Simulation summary

V2RuGa in Immm was studied in DFT-r2SCAN, where its energy above hull equals 86 meV/atom, its cohesive energy equals 4.96 eV/atom, its states at Fermi level equals 0.88 per eV per atom, its unenhanced Sommerfeld coefficient equals 8.32 mJ/(mol K²) and its density equals 8.39 g/cm³.
RhBaF$_{5}$ in No. 19 was studied in DFT-r2SCAN, where its vibrational entropy (50 K) equals 18.9 J/(mol K), its vibrational entropy (100 K) equals 58.1 J/(mol K), its vibrational entropy (200 K) equals 128.8 J/(mol K), its vibrational entropy (298 K) equals 184.1 J/(mol K), its vibrational entropy (600 K) equals 294.7 J/(mol K) and its vibrational entropy (1000 K) equals 381.5 J/(mol K).
Within r2SCAN, harmonic, at constant volume, NbMg$_{2}$N$_{3}$ in No. 15 is found to have a harmonic heat capacity at 298 K by r2SCAN of 107.4 J/(mol K).
AlTiNS2 in P-3m1 was studied in PET-MAD, harmonic, at constant volume, on a structure that the potential relaxed and DFT didn't, where its harmonic heat capacity at 298 K by a learned potential equals 98.5 J/(mol K).
Within r2SCAN+rVV10, AuGdCsTe$_{3}$ in No. 63 is found to have an energy above hull of 48 meV/atom, a cohesive energy of 3.81 eV/atom, a states at Fermi level of 0.49 per eV per atom, an unenhanced Sommerfeld coefficient of 6.96 mJ/(mol K²), a density of 6.87 g/cm³ and a formation energy with spin-orbit coupling of -1.083 eV/atom.
Within DFT-r2SCAN, Ti4Nb2In2C in I4/mmm is found to have an energy above hull of 75 meV/atom, a cohesive energy of 5.26 eV/atom, a states at Fermi level of 0.66 per eV per atom, an unenhanced Sommerfeld coefficient of 13.95 mJ/(mol K²) and a density of 6.87 g/cm³.
Within PBEsol+DMFT, VRh3 in Pm-3m is found to have an electronic heat capacity coefficient γ of 6.468 mJ/(mol K²).
GaAlRh$_{2}$Ir$_{2}$Ca$_{4}$ in No. 5 was studied in PBEsol+DMFT, where its electronic heat capacity coefficient γ equals 8.87 mJ/(mol K²).
Within r2SCAN+U, Ni$_{5}$TiP$_{6}$O$_{24}$ in No. 146 is found to have an energy above hull of 126 meV/atom, a states at Fermi level of 0.18 per eV per atom, an unenhanced Sommerfeld coefficient of 15.1 mJ/(mol K²) and a density of 3.58 g/cm³.
Within r2SCAN, harmonic, Ca$_{4}$SiTe$_{2}$ in No. 122 is found to have a ratio of the lowest phonon gap's upper edge to its lower (1 if there is no gap) by r2SCAN of 1.09, a zero-point energy by r2SCAN of 26.6 meV per atom and a vibrational entropy at 298 K by r2SCAN of 261.8 J/(mol K).
BeGeSb$_{2}$ in No. 122 was studied in PET-OMAD-S (machine-learned potential), where its lowest optical phonon at the zone centre (negative if imaginary) equals 68.07 cm⁻¹, its mean linear thermal expansion coefficient at 300 K equals 7.399 10⁻⁶/K, its mean Grüneisen parameter at 300 K equals 0.813, its heat capacity at constant pressure at 300 K equals 88.76 J/(mol K) and its entropy at 298.15 K equals 129.32 J/(mol K).
Ti$_{4}$O$_{5}$ in No. 87 (+2% biaxial strain in the (001) plane) was studied in PBEsol+DMFT, where its electronic heat capacity coefficient γ equals 15.192 mJ/(mol K²).
Within PBEsol+DMFT, Sn$_{2}$Ni$_{2}$Cu$_{3}$Ag(11$\bar{2}$0) surface in No. 166 (4.3 Å film) is found to have an electronic heat capacity coefficient γ of 13.360 mJ/(mol K²).
Within DFT-r2SCAN, Zr$_{4}$N in No. 64 is found to have a specific heat at 300 K of 0.299 J/(g K) and an electrons part of heat capacity of 2.0 J/(mol K).
Na3ScBr6 in P-31c was studied in r2SCAN+rVV10, where its vibrational entropy (50 K) equals 78 J/(mol K), its vibrational entropy (100 K) equals 184 J/(mol K), its vibrational entropy (200 K) equals 332 J/(mol K), its vibrational entropy (298 K) equals 426 J/(mol K), its vibrational entropy (600 K) equals 597 J/(mol K) and its vibrational entropy (1000 K) equals 724 J/(mol K).
Within DFT-r2SCAN, lithium silicofluoride (Li$_{2}$SiF$_{6}$) in No. 150 is found to have a vibrational entropy (50 K) of 8.1 J/(mol K), a vibrational entropy (100 K) of 34.2 J/(mol K), a vibrational entropy (200 K) of 99.0 J/(mol K), a vibrational entropy (298 K) of 158.4 J/(mol K), a vibrational entropy (600 K) of 290.7 J/(mol K) and a vibrational entropy (1000 K) of 399.6 J/(mol K).
Zr$_{6}$TiSc in No. 187 was studied in PBEsol+DMFT, where its electronic heat capacity coefficient γ equals 15.440 mJ/(mol K²).
NdPt4Ge12 in Im-3 was studied in DFT-r2SCAN (remark: 4f levels left out), where its energy above hull equals 31 meV/atom, its states at Fermi level equals 0.53 per eV per atom, its unenhanced Sommerfeld coefficient equals 21.2 mJ/(mol K²), its density equals 9.23 g/cm³ and its formation energy with spin-orbit coupling equals -0.371 eV/atom.
Within r2SCAN, quasi-harmonic to first order, at constant pressure, with the electrons' part, if any, WCaN$_{2}$ in No. 194 is found to have a heat capacity at constant pressure at 300 K by r2SCAN of 72.4 J/(mol K).
CoZn$_{3}$N in No. 123 (+1% uniaxial strain along [001]) was studied in PBEsol+DMFT, where its electronic heat capacity coefficient γ equals 9.540 mJ/(mol K²).
Y2Ga3Al2 in Cmcm was studied in DFT-r2SCAN, where its energy above hull equals 74 meV/atom, its cohesive energy equals 3.98 eV/atom, its states at Fermi level equals 0.54 per eV per atom, its unenhanced Sommerfeld coefficient equals 8.89 mJ/(mol K²) and its density equals 5.22 g/cm³.
Within DFT-r2SCAN, Ta2IrAl3 in P63/mmc is found to have an energy above hull of 0.0 meV/atom, a cohesive energy of 6.29 eV/atom, a states at Fermi level of 0.51 per eV per atom, an unenhanced Sommerfeld coefficient of 7.20 mJ/(mol K²), a density of 11.53 g/cm³ and a formation energy with spin-orbit coupling of -0.655 eV/atom.
Within r2SCAN+rVV10, La2IrCl in R-3m is found to have an energy above hull of 0.0 meV/atom, a cohesive energy of 5.86 eV/atom, a states at Fermi level of 0.33 per eV per atom, an unenhanced Sommerfeld coefficient of 3.08 mJ/(mol K²), a density of 7.51 g/cm³ and a formation energy with spin-orbit coupling of -1.498 eV/atom.
Within PBEsol+DMFT, Ta3Ni4 in I4/mmm (+2% uniaxial strain along [100]) is found to have an electronic heat capacity coefficient γ of 9.590 mJ/(mol K²).